DFT results

1. MnBe12 in I4/mmm: DFT-r2SCAN V_zz(Mn) -0.72 ×10²¹ V/m², manganese electric field gradient (EFG) asymmetry parameter 0.00, magnitude of C_Q(Mn) 5.72 MHz, position of the highest-frequency peak in the manganese NQR spectrum 1.72 MHz
2. Ce2NCl3 in Ibam, (110) surface, ending in half a plane of Cl over Cl: r2SCAN+U sphere-integrated magnetic moment of the topmost cerium atoms 0.93 Bohr magnetons
3. BaCuPo2O7 in Ama2: DFT-r2SCAN Cu spin moment magnitude (with SOC) 0.62 Bohr magnetons
4. ThRu4P12 in Im-3, T = 600 K: DFT-r2SCAN median phonon mean free path for heat conduction 14 nm, median heat-carrier speed 3.5 km s⁻¹, median τ of heat-carrying phonons 5.0 ps
5. La2NiGaO6 in P21/c: r2SCAN+U magnetic Curie temperature 69 K, T_ord (mean field) 88 K, Weiss temperature θ_W 88 K, energy width of the spin-wave spectrum 75 meV, magnon stiffness constant D 225 meV Å², A_exch 0.77 pJ/m
6. Tl3Cu2O4 in C2/c: DFT-r2SCAN net magnetization 0.0 μB per atom
7. Mg5RhPd6 in Immm: DFT-r2SCAN worst-axis ρ_0λ 21.8 ×10⁻¹⁶ Ω m²
8. TiNbVAl in F-43m: DFT-r2SCAN R(450 nm) 54 %, R(550 nm) 54 %, R(633 nm) 58 %, R(650 nm) 58 %
9. spinel CdCr2S4 in Fd-3m: PBEsol+DMFT at 600 K with a fixed double counting DMFT magnetic-ion character of the band-edge states (lesser of the two edge values, 0 if there is no gap or a broad band defines it) 53 %
10. Fe3Ni in Cmmm: r2SCAN+DMFT at 600 K with a fixed double counting DMFT magnetic-ion character of the band-edge states (lesser of the two edge values, 0 if there is no gap or a broad band defines it) 0.00 %
11. CaPdAu3 in Cmcm: DFT-r2SCAN volume-normalised absorption cross-section of a small spherical particle in water over 400–700 nm 22 μm²/μm³, volume-normalised absorption cross-section of a small spherical particle in water over 700–1350 nm 5.3 μm²/μm³
12. WP2O7 in P21: r2SCAN+U energy above the convex hull 0.0 meV per atom, mass per unit volume 4.29 g/cm^3
13. MgCoGa4 in Pmma: DFT-r2SCAN density of electronic states at ε_F 0.20 per eV per atom
14. Ni(001) on ZrO2(210) (polar orthorhombic hafnia structure): r2SCAN+rVV10 with HSE06 band edges Φ_Bn 1.81 eV; vs experimental value: Ni on ZrO2 (cubic): Schottky barrier for electrons = 2.04 eV (single crystal, (001) face, yttria-stabilised, about 0.5 monolayer Al at interface, from gap 5.80 eV minus hole barrier, XPS)
15. Y6IrO12 in R-3: DFT-r2SCAN (remark: the magnetic order is undecided) net magnetization 0.2 μB per atom
16. Fm-3m Pb(110) on R-3c TeO3(01-12): r2SCAN+rVV10 closest atomic contact across the interface 2.25 Å, interface dipole -4.24 eV
17. Na3BS3 in C2/c: r2SCAN+rVV10 mass per unit volume 2.09 g/cm^3, E_compound − E_competing phases -67 meV per atom, cohesive energy per atom 3.83 eV per atom
18. AuAg in R-3m: DFT-PBEsol phonon resistivity ρ_ph perpendicular to c at T = 300 K 2.239 micro-ohm cm, ρ_c (phonon-limited, 300 K) 2.353 micro-ohm cm, λ_ep 0.154, electron mean free path λ (300 K) 39.25 nm
19. K3Tl3H4F2 in C2: HSE12s (remark: doubtful: the gap is so narrow that the bands may be inverted) harmonic average of the effective mass of holes over crystal directions 0.279 mₑ
20. Na2NiPuO6 in P21/c: r2SCAN+U energy separation between the spin-up and spin-down valence band maxima 0.39 eV, fully spin-polarised energy range at the bottom of the conduction band 1.30 eV
21. PaHIBr in R3m: r2SCAN+rVV10 J_s 0.23 T, spin polarization at the Fermi level 100 %
22. Fe6GaB2 in Immm: DFT-r2SCAN bulk modulus 188 GPa
23. BaNi2Cu3 in P6/mmm: DFT (LDA) near-Fermi-level density of states (DOS, window half-width ≈ 0.2 eV) 0.422 states/eV per atom
24. YScW10 in C2/m: DFT-r2SCAN near-Fermi-level density of states (DOS, window half-width ≈ 0.4 eV) 0.633 states/eV per atom, maximum phonon frequency at Γ (simulation cell) 297.7 cm⁻¹, ScW5–YW5 mixing energy (Cmmm endmembers as reference) 4.826 meV per atom
25. GaS on SnS2: HSE06 with r2SCAN's spin-orbit shift calculated energy gap of SnS2 2.46 eV, calculated energy gap of GaS 3.30 eV
26. ZnSe in R3m, electrons: HSE06 + SOC thermopower S with 1e+18 carriers/cm³ at 900 K -385 μV K⁻¹, thermopower S with 1e+19 carriers/cm³ at 900 K -198 μV K⁻¹, thermopower S with 1e+20 carriers/cm³ at 900 K -67 μV K⁻¹
27. Ti8In in I4/mmm: DFT-PBEsol average volume per atom 17 Å³/atom
28. Y6PtTe2 in P-62m: r2SCAN+rVV10 G-modulus 32.6 GPa, Young's modulus 84.0 GPa, Poisson ratio (ν) 0.29, mass per unit volume 6.74 g/cm^3, bulk modulus of elasticity 66.1 GPa, Ranganathan–Ostoja-Starzewski anisotropy index 0.94
29. CuScSe2 in R3m: DFT-r2SCAN G-modulus 29 GPa, Young's modulus 78 GPa
30. TcOCl2 in Immm: r2SCAN+rVV10 bulk interlayer spacing 5.98 Å, distance of closest approach between atoms of different layers 3.55 Å
31. Ba5Cr5O14 in P-3m1: DFT-r2SCAN mass per unit volume 5.71 g/cm^3, E_compound − E_competing phases -10 meV per atom, cohesive energy per atom 5.51 eV per atom
32. KBe4As3 in P4/mmm: DFT-PBEsol lowest optical phonon frequency at Γ (imaginary shown as negative) 69.73 cm⁻¹